DFT results

Task: estimate the r2SCAN+rVV10 result for RbAuBi2 (P2/m).
Answer: Fermi-level DOS including spin-orbit effects 0.22 per eV per atom

Task: estimate the DFT (r2SCAN) result for Pt5Zn (C2/m).
Answer: Fermi-level DOS including spin-orbit effects 0.93 per eV per atom and SOC-corrected cohesive energy 4.77 eV/atom

Task: estimate the r2SCAN+rVV10 result for PaSbTe (P4/nmm).
Answer: Fermi-level DOS including spin-orbit effects 0.49 per eV per atom

Q: What does DFT (r2SCAN) give for Pd2Pt2P (Ccc2)?
A: The Fermi-level DOS including spin-orbit effects is 0.56 per eV per atom.

Q: What does DFT (r2SCAN) give for Sc3Rh2Pt (P4/mmm)?
A: The Fermi-level DOS including spin-orbit effects is 0.49 per eV per atom and the SOC-corrected cohesive energy is 5.75 eV/atom.

Task: estimate the DFT (r2SCAN) result for PbBi6O12 (R-3).
Answer: Fermi-level DOS including spin-orbit effects 0.51 per eV per atom

Q: What does r2SCAN+rVV10 give for TiSb3S8 (R-3m)?
A: The Fermi-level DOS including spin-orbit effects is 0.25 per eV per atom.

Task: estimate the DFT (r2SCAN) result for Ba2Sr6PdPt (Fm-3m).
Answer: Fermi-level DOS including spin-orbit effects 0.58 per eV per atom

Task: estimate the DFT (r2SCAN) result for MgHf (P4/nmm).
Answer: Fermi-level DOS including spin-orbit effects 0.38 per eV per atom and SOC-corrected cohesive energy 3.87 eV/atom

Task: estimate the DFT (r2SCAN) result for AgAuP4 (Cmmm).
Answer: Fermi-level DOS including spin-orbit effects 0.24 per eV per atom

Task: estimate the r2SCAN+rVV10 result for BaPdSb2 (Cmcm).
Answer: Fermi-level DOS including spin-orbit effects 0.30 per eV per atom

Q: What does DFT (r2SCAN) give for Ca2Ir2B (Immm)?
A: The Fermi-level DOS including spin-orbit effects is 0.26 per eV per atom and the SOC-corrected cohesive energy is 5.11 eV/atom.

Q: What does DFT (r2SCAN) give for Ba2Au6SiBi (R-3m)?
A: The Fermi-level DOS including spin-orbit effects is 0.26 per eV per atom.

Task: estimate the DFT (r2SCAN) result for Zr6RhAu (Pm-3).
Answer: Fermi-level DOS including spin-orbit effects 1.26 per eV per atom

Task: estimate the DFT (r2SCAN) result for Cu6AuGa2 (Immm).
Answer: Fermi-level DOS including spin-orbit effects 0.29 per eV per atom

Task: estimate the r2SCAN+rVV10 result for SrLa4Y3Te8 (R-3m).
Answer: Fermi-level DOS including spin-orbit effects 0.59 per eV per atom

Task: estimate the DFT (r2SCAN) result for CsLiAm2O4 (Cmcm).
Answer: Fermi-level DOS including spin-orbit effects 0.29 per eV per atom

Task: estimate the DFT (r2SCAN) result for Na4InNp3S8 (R-3m).
Answer: Fermi-level DOS including spin-orbit effects 0.23 per eV per atom

Q: What does DFT (r2SCAN) give for U2PtC2 (I4/mmm)?
A: The Fermi-level DOS including spin-orbit effects is 0.87 per eV per atom.

Task: estimate the DFT (r2SCAN) result for Pd3Bi2Sb2 (C2/m).
Answer: Fermi-level DOS including spin-orbit effects 0.44 per eV per atom

Q: What does DFT (r2SCAN) give for Cu2Au3Ge (P4/mmm)?
A: The Fermi-level DOS including spin-orbit effects is 0.28 per eV per atom.

Q: What does DFT (r2SCAN) give for La6CoPd2Pt (P21/c)?
A: The Fermi-level DOS including spin-orbit effects is 0.86 per eV per atom.

Task: estimate the r2SCAN+rVV10 result for Ce2BiN (P4/nmm).
Answer: Fermi-level DOS including spin-orbit effects 0.66 per eV per atom

Q: What does DFT (r2SCAN) give for Rh3PtZn4 (R-3m)?
A: The Fermi-level DOS including spin-orbit effects is 0.38 per eV per atom and the SOC-corrected cohesive energy is 3.85 eV/atom.